Compound, Symmetry, System, Functional, Result
rhombohedral Cd2Zn3SSe4, R3m, "biaxially strained by -4.5% in the (11-20) plane, cell otherwise fixed", PBEsol, lowest zone-center optical phonon frequency (negative if imaginary) 18.53 1/cm
BaAg(CO3)2, C2/c, -, r2SCAN shifted to the HSE06 gap, calculated onset energy in excess of the band gap Eg 0.01 eV; direct absorption edge (α = 10 μm⁻¹) 1.59 eV; ideal solar cell efficiency for a 0.5 μm thick absorber with direct absorption only 30.7 %